DFT results

compound & space group & case & theory & result \\
\hline
Au$_{3}$La$_{2}$ & I4/mmm & - & r2SCAN meta-GGA & states at the Fermi level 0.57 per eV per atom \\
Li3MgRh2O6 & C2/m & - & r2SCAN meta-GGA & net moment 0.00 μB/atom \\
MgSn(BO3)2 & R-3 & at 600 K & r2SCAN meta-GGA & lattice thermal conductivity 7.4 W/(m K); isotopically pure lattice thermal conductivity 7.7 W/(m K); lattice thermal conductivity in 100 nm grains 5.5 W/(m K); lattice thermal diffusivity 2.0 mm²/s; isochoric heat capacity 3.63 MJ/(m³ K); heat capacity weighted anharmonic linewidth percent of frequency 1.8 \\
Ag2SiF8 & C2/m & - & r2SCAN meta-GGA & mean Bader charge (Ag) 1.33 e; mean Bader charge (Si) 3.42 e; mean Bader charge (F) -0.76 e \\